DFT results

Ca3In4O8 (I4/mmm) by DFT (r2SCAN) -> energy width ΔE of the transparent range above the lowest plasmon resonance 1.77 eV, energy width of the hyperbolic regime 0.00 eV, C* 65, CIE 1976 lightness (L*) 35, a* 63, b* 17